First-principles data

compound, symmetry, functional, remark, result, lab value
RhSbBr6, C2, r²SCAN+rVV10, -, E above hull 39 meV per atom; cohesive energy (E_coh) 2.76 eV/atom; ρ_calc 4.88 g cm⁻³; ΔEf with SOC -0.567 eV/atom, -
triclinic Ag3(NO3)2(SCN), "P-1, triclinic", r2SCAN, -, E above hull 654 meV per atom; cohesive energy (E_coh) 3.77 eV/atom; ρ_calc 4.33 g cm⁻³, "density = 4.4 g/cm³ (single crystal, X-ray density, X-ray diffraction)"
monoclinic Rb2Li2CaBr6, "C2/m, monoclinic", r²SCAN+rVV10, -, E above hull 71 meV per atom; cohesive energy (E_coh) 3.39 eV/atom; ρ_calc 3.20 g cm⁻³, -
tetragonal GdAgOSe, "P4bm, tetragonal", r2SCAN, -, E above hull 1 meV per atom; cohesive energy (E_coh) 5.20 eV/atom; ρ_calc 7.98 g cm⁻³, -
monoclinic K2Cd2TeSe2, "C2/m, monoclinic", r²SCAN+rVV10, -, E above hull 73 meV per atom; cohesive energy (E_coh) 2.71 eV/atom; ρ_calc 4.25 g cm⁻³; ΔEf with SOC -0.933 eV/atom, -
C11H14Cl2F4N2OOs, P-1, r²SCAN+rVV10, -, E above hull 245 meV per atom; cohesive energy (E_coh) 4.62 eV/atom; ρ_calc 2.50 g cm⁻³; ΔEf with SOC -0.484 eV/atom, -
tetragonal Pr2O2Te, "I4/mmm, tetragonal", r2SCAN, 4f levels left out, E above hull 0.0 meV per atom; ρ_calc 6.68 g cm⁻³; ΔEf with SOC -3.124 eV/atom, -
tetragonal CsSnF5, "P4/mmm, tetragonal", r2SCAN, -, E above hull 9 meV per atom; cohesive energy (E_coh) 4.08 eV/atom; ρ_calc 3.91 g cm⁻³; ΔEf with SOC -2.884 eV/atom, -
Fr2CO3·3H2O, P2/c, r2SCAN, -, E above hull 0.0 meV per atom; ρ_calc 4.56 g cm⁻³; ΔEf with SOC -1.385 eV/atom, -
rhombohedral KLi6IrO6, "R-3m, rhombohedral", r2SCAN, -, E above hull 0.0 meV per atom; cohesive energy (E_coh) 4.22 eV/atom; ρ_calc 4.48 g cm⁻³; ΔEf with SOC -1.767 eV/atom, -
triclinic Fe2P2O7, "P-1, triclinic", r²SCAN+U, -, E above hull 0.0 meV per atom; ρ_calc 3.85 g cm⁻³, -
Tl2SnGeI6, P4mm, r²SCAN+rVV10, -, E above hull 90 meV per atom; cohesive energy (E_coh) 2.55 eV/atom; ρ_calc 5.15 g cm⁻³; ΔEf with SOC -0.409 eV/atom, -